Zr4CuGe [I422]
functional: DFT (r2SCAN)
unscreened Drude ħω_p: 3.09 eV
unscreened plasma energy (minimum over polarisation directions): 2.68 eV
energy of the lowest-lying plasmon: 16.67 eV
−ε′/ε″ (633 nm): 0.17
solar absorptance of an opaque sample: 41 %
light transmittance τ_v of a 10 nm layer: 29 %

Sr3In2F12 [P4/mbm]
functional: DFT (r2SCAN)
heat of formation: -3.58 eV/atom

V2Cr3Si [P3m1]
functional: DFT (r2SCAN)
max. atomic moment: 2.22 μ_B
saturation magnetic polarisation J_s: 0.40 T
absolute value of the spin polarization at E_F: 39 %

blödite-type Na2Mn(SO4)2·4H2O
functional: r2SCAN+U
∂E_g/∂p: -5.9 meV/GPa
calculated hydrostatic deformation potential of the gap (dE_g/dlnV): 0.22 eV
calculated logarithmic volume derivative of the minimum direct bandgap: 0.22 eV
fractional change in magnetic moment per fractional change in volume: 0.00
inverse volume compressibility: 36.6 GPa

CoCrB2O6 [C2/c]
functional: r2SCAN+U
net spin moment: 0.00 μB/atom

Fe13Ga3 [Amm2]
functional: DFT (r2SCAN)
elastic tensor component C44: 125 GPa
elastic tensor component C55: 25.5 GPa
elastic tensor component C66: 108 GPa

AgInTeSe [I2_12_12_1], (012) slab
functional: RPBE
remark: relaxed again to a volume 10% larger than its try's
DFT (RPBE) adsorption energy for C*: 4.59 eV

hexagonal lanthanum chloride
functional: r2SCAN+rVV10
heat of formation: -2.87 eV/atom
observed: formation enthalpy -263.6 kcal/mol (298 K)